{"formula": "Au5Ag", "sg": "P4/mmm, No. 123", "xc": "SOGGA", "formation energy per atom [eV per atom]": 0.0}